Simulation summary

At the r2SCAN+rVV10 level, the (110) face of AlCu₂InTe₄ [I4̄] (CuInTe₂ termination above Te, from the bulk band edges) shows an E_vac − E_CBM of 3.89 eV.

According to r2SCAN+rVV10 with HSE06 band edges, the I4/mcm SrS₂(112)/Cmc2₁ SrBi₂Ta₂O₉(100) interface has a valence band discontinuity ΔE_v (positive if higher in the film) of 2.95 eV and a conduction band discontinuity ΔE_c (positive if higher in the film) of 1.59 eV.

At the DFT-HSE06 level, an sodium interstitial at the interface between β-Si₃N₄ and the Si(111) substrate (areal density 1.95 × 10¹⁴ cm⁻²) (remark: another sort of site lies lower; an idealized interface; this method failed its lab check) shows a ΔE_seg (bulk Si → interface) of -1.98 eV and an upward shift of the Si₃N₄ band edges relative to silicon caused by the dopant of -0.28 eV.

At the Stillinger-Weber (force field) level, CdHg4SSeTe3 [Cm] shows a VRH shear modulus G of 18.04 GPa, a Hill-averaged Young's modulus of 48.05 GPa, a highest Gamma-point phonon wavenumber of the calculated cell of 341.2 cm⁻¹, a mixing energy relative to Cd₅SSeTe₃ and Hg₅SSeTe₃ in the Cm structure of -8.476 meV atom⁻¹, a Poisson's ratio ν_H in the Hill approximation of 0.332 and a longitudinal wave speed c_L in a polycrystal of 3.061 km s⁻¹.

As measured, MoN (δ, hexagonal) has a bulk modulus of 345 GPa. According to DFT-r2SCAN, NiAs-type MoN [P63/mmc] has a dν/dP of the highest-wavenumber mode of 3.6 cm-1/GPa, a Gruneisen parameter of the highest phonon mode of 2.18, a minimum of −∂ln ω_i/∂ln V over modes with ω_i ≥ 50 cm-1 of 1.74 and a bulk modulus of 367 GPa.

At the r2SCAN+rVV10 level, AgAt₆Cs₂Y [Fm3̄m] shows an EFG tensor eigenvalue V_zz for Cs of 0.00 ×10²¹ V/m², an EFG tensor eigenvalue V_zz for Y of 0.00 ×10²¹ V/m², an EFG tensor eigenvalue V_zz for Ag of 0.00 ×10²¹ V/m², an EFG tensor eigenvalue V_zz for At of 50.9 ×10²¹ V/m² and an EFG asymmetry (At) of 0.00.

At the DFT-r2SCAN level, Au₂Mg₅Pd [Pbam] shows a distance between the nearest magnesium and palladium atoms of 2.68 Å and a distance between the nearest magnesium and gold atoms of 2.81 Å.

At the DFT-r2SCAN level, Au₄PdY₅ [P4/mmm] shows a modulus of elasticity in shear of 33.2 GPa, a Young's modulus E of 89.2 GPa, a ν of 0.34, a ρ of 9.78 g/cm³, a bulk modulus B of 95.3 GPa and a universal anisotropy index A^U of 0.01.

According to DFT-r2SCAN, Zr8C4O [P-4m2] (remark: metallic, and in good metals electrons carry most of the heat) has a ratio of bulk modulus to shear modulus of 1.58, a longitudinal speed of sound of 6.95 km s⁻¹, a transverse sound velocity of 4.07 km s⁻¹, a mean sound velocity v_m of 4.51 km s⁻¹, a Debye temperature θ_D of 535 K and a κ_L,min of 1.3 W/(m·K).

According to DFT-r2SCAN, CaCuO2 [Cmcm] has an average phonon frequency of the Ca atoms of 217 cm⁻¹, an average phonon frequency of the Cu atoms of 230 cm⁻¹ and an average phonon frequency of the O atoms of 386 cm⁻¹.

At the DFT-r2SCAN level, Au₃Ba₄Ga [Pmm2] shows a reflectivity for light of wavelength 450 nm of 33 %, a reflectivity for light of wavelength 550 nm of 47 %, a reflectivity for light of wavelength 633 nm of 53 % and a reflectivity for light of wavelength 650 nm of 54 %.

According to DFT-PBEsol, In₄MnRh₅ [P4/mmm] has a single-crystal elastic constant C13 of 160.1 GPa, a single-crystal elastic constant C33 of 221.4 GPa, a single-crystal elastic constant C44 of 96.39 GPa, a maximum spin magnetic moment on a single atom of 3.768 μ_B, a Poisson's ratio ν_H in the Hill approximation of 0.340 and a longitudinal wave speed c_L in a polycrystal of 4.918 km s⁻¹.

According to r2SCAN+rVV10, Pm3̄m HfRu(100) deposited on C2/m Al₂O₃(100) has a minimum interfacial distance of 2.34 Å and an interface dipole potential step ΔV of 1.86 eV.

At the HSE06 with spin–orbit coupling level, holes in Rb3Sb2Br9 [P-3m1] shows a Seebeck coefficient α for a doping density of 1e+18/cm³ at 600 K of 599 uV/K, a Seebeck coefficient α for a doping density of 1e+19/cm³ at 600 K of 401 uV/K, a Seebeck coefficient α for a doping density of 1e+20/cm³ at 600 K of 205 uV/K and a Seebeck coefficient α for a doping density of 1e+21/cm³ at 600 K of 44 uV/K.

According to DFT-r2SCAN, the random-alloy phase of Pt₃In₀.₇₅Mn₀.₂₅ [Pm3̄m] has a heat of mixing of 9.7 meV atom⁻¹, a ΔH_mix/[x(1 − x)] of 0.207 eV per shared site, a spin magnetisation per atom of 0.30 Bohr magnetons per atom, a ρ of 17.9 g/cm³ and a (V − V_Vegard)/V_Vegard of 0.2 %.

According to GFN1-xTB (tight binding), Al₂In₂NP₃ [Pmm2] (uniaxial strain ∥ [010]: -3%) has an atomic volume of 20.9 Å^3/atom.